DFT results

## cesium tetrachloromercurate (Cs$_{2}$HgCl$_{4}$) [No. 62]
r2SCAN+rVV10 results
mean Bader atomic volume of cesium: 38.7 Å³
mean Bader atomic volume of mercury: 24.4 Å³
mean Bader atomic volume of chlorine: 34.7 Å³

## MoP$_{2}$Ru$_{3}$ [No. 26]
r2SCAN results
imaginary part of the dielectric constant due to interband transitions at 0.5 eV: 22
imaginary part of the dielectric constant due to interband transitions at 0.75 eV: 47
imaginary part of the dielectric constant due to interband transitions at 1 eV: 39
imaginary part of the dielectric constant due to interband transitions at 1.25 eV: 35
imaginary part of the dielectric constant due to interband transitions at 1.5 eV: 40
imaginary part of the dielectric constant due to interband transitions at 2 eV: 35

## Tm3Pd4Ge4 [Immm]
r2SCAN results
avg. Im ε$_{inter}$ for λ from 800 to 2500 nm: 21

## ZrTiAg [I4mm], +2% uniaxial strain along [100]
r2SCAN results
minimum optical phonon frequency ω$_{min}$ at the Γ point (imaginary modes negative): 122.5 cm⁻¹

## GeV [No. 63]
r2SCAN results
K$_{0}$: 118 GPa

## C$_{3}$H$_{6}$ClNO [No. 14]
HSE06 results
computed band gap: 6.49 eV

## Cu$_{2}$MoTe$_{4}$ [No. 121]
rev-vdW-DF2 results
computed smallest direct gap: 0.445 eV

## Ag2Ti2VO6(PO4) [Pna21]
r2SCAN+rVV10 results
shear modulus of elasticity: 39 GPa
Young's modulus E: 94 GPa